Simulation summary

Crystal; Space group; System; Functional; Remark; Highest zone-center phonon [cm⁻¹]
Ca2SbH; P4/nmm; -; PET-MAD-S 1.6 (machine-learned potential); without LO-TO splitting; 1020
NdO3H3; P6_3/m; -; r²SCAN; without LO-TO splitting; 3800
Cu2MoMg; P4/mmm; -; PET-OMAD-S (machine-learned potential); without LO-TO splitting; 264
KLiCu2Br4; I222; -; PBEsol; without LO-TO splitting; 304
CaNa2Cl4; Cmmm; -; r²SCAN; without LO-TO splitting; 267
ordered In0.5Ga0.5Sb; R3m; -; r²SCAN; without LO-TO splitting; 214
YIrP2; I-4m2; on the lattice of YNiP2; PET-OMat-S (machine-learned potential); without LO-TO splitting; 451
Ga2In5P5As2; R3m; under an applied pressure of 3 GPa; PBEsol; without LO-TO splitting; 376